Simulation summary

BaCuSb in P63/mmc; HSE06 with spin–orbit coupling; intrinsic thermopower at 300 K 13 μV/K; intrinsic thermopower at 600 K 14 μV/K; intrinsic thermopower at 900 K 14 μV/K
TlMgInCl6 in P-31c; r²SCAN+rVV10; energy above the ground-state hull 16 meV per atom; atomisation energy per atom 3.29 eV per atom; D_calc 3.62 g/cc; formation energy per atom including spin-orbit coupling -1.641 eV per atom
MgPt₆Ti in #123; EAM (force field); lowest q = 0 optical phonon frequency ν_opt (minus sign if imaginary) 65.11 cm⁻¹
AsBiCaMg₂ in #156; r²SCAN+rVV10; elastic constant C11 90.8 GPa; elastic constant C12 32.2 GPa; elastic constant C13 24.2 GPa; elastic constant C33 81.1 GPa; elastic constant C44 35.9 GPa; elastic constant C14 1.8 GPa